DFT results

Formula; Space group; Method; Result
tetragonal copper cadmium germanium selenide; -; PET-OMat-S+D3(BJ) (machine-learned potential); "unit-cell volume 365.8 Å³; number of atoms in the cell 16"
ordered Hf0.5Zr0.5O2; Cmmm; PET-OMat-S (machine-learned potential); "cell volume V 154.7 Å³; number of atoms in the cell 12"
YAuGe; P63mc; DFT (r2SCAN); "cell volume V 125.5 Å³; number of formula units Z 2; volume per atom 20.92 Å³"
orthorhombic SnBi3O7; C222_1; DFT (r2SCAN); "volume of the unit cell (Z = 4) 644.8 Å³; volume per atom 14.66 Å³"
tetragonal Sr5Mn2SbO10; I4/mmm; PBE+U; "volume of the conventional unit cell (Z = 2) 522.4 Å³; volume per atom 14.51 Å³"
tetragonal Pt11Ge6; P-4m2; DFT (r2SCAN); "unit cell volume 292.9 Å³; number of formula units Z 1"
CsCl-type ScAu; -; HSE06+D3; "unit cell volume 37.00 Å³; number of formula units Z 1"
trigonal ordered In0.5Al0.5Sb; P3m1; DFT (PBEsol); "unit cell volume 382.6 Å³; number of atoms in the cell 12"
orthorhombic Ti12SnPb3; Imm2; DFT (r2SCAN); "unit-cell volume (Z = 2) 583.6 Å³; volume per atom 18.24 Å³"
YAgCuZn; F-43m; DFT (PBEsol); "volume of the unit cell 281.5 Å³; number of formula units Z 4; volume per atom 17.60 Å³"
trigonal Pt2ZrO6; P-31m; DFT (r2SCAN); "volume of the unit cell 103.6 Å³; number of atoms in the cell 9; volume per atom 11.51 Å³"
cubic Cu3SbTe4; P-43m; MACE-MPA-0 (machine-learned potential); "cell volume V (Z = 1) 231.5 Å³; volume per atom 28.94 Å³"
Hf3Zr3N4; Cm; PET-OMat-S (machine-learned potential); "cell volume 285.5 Å³; number of atoms in the cell 20; volume per atom 14.28 Å³"
alpha-quartz silicon dioxide; -; PET-OMat-S (machine-learned potential); cell volume V (9 atoms) 119.6 Å³
tetragonal EuBi2O4Br; P4/mmm; DFT (PBE); "conventional cell volume 146.8 Å³; number of atoms in the cell 8"
rhombohedral Cu3FeRh4O9; R3m; r2SCAN+U; cell volume V (hexagonal axes, Z = 3) 590.1 Å³
monoclinic Na2ZnSnSeS3; Cm; DFT (r2SCAN); "volume of the conventional unit cell 410.4 Å³; number of formula units Z 2"
rhombohedral BaLaThCu3Sb4; R3m; r2SCAN+rVV10; "volume of the conventional unit cell (hexagonal axes, 30 atoms) 811.2 Å³; volume per atom 27.04 Å³"
matlockite (PbFCl); -; DFT (LDA); "unit cell volume 115.9 Å³; number of atoms in the cell 6"
monoclinic Ca2Ag3TaO6; C2/m; DFT (r2SCAN); "unit cell volume 367.2 Å³; number of atoms in the cell 24; volume per atom 15.30 Å³"
rhombohedral Co2Ni2Cu; R3m; DFT (LDA); "volume of the conventional unit cell (hexagonal axes) 152.7 Å³; number of atoms in the cell 15; volume per atom 10.18 Å³"
tetragonal SrRhAl4Si2; P4/mmm; DFT (r2SCAN); "cell volume 146.9 Å³; number of formula units Z 1"
KBiO2; R-3m; DFT (r2SCAN); "cell volume V (hexagonal axes) 209.0 Å³; number of formula units Z 3; volume per atom 17.42 Å³"
tetragonal LiCuO; I4/mmm; DFT (r2SCAN); "conventional cell volume 270.0 Å³; number of atoms in the cell 24; volume per atom 11.25 Å³"